Calculated properties

RhCoHf₂ (space group P4/mmm, no. 123) by DFT (r2SCAN) → density of states at the Fermi energy 0.60 per eV per atom
Co2NiGa4 (space group I4/mmm) by DFT (r2SCAN) → density of states at the Fermi energy 0.43 per eV per atom
MoVY₂Si₂C (space group Cm, no. 8) by DFT (r2SCAN) → density of states at the Fermi energy 0.41 per eV per atom
In₃IrSr (space group P2₁/m, no. 11) by DFT (r2SCAN) → density of states at the Fermi energy 0.44 per eV per atom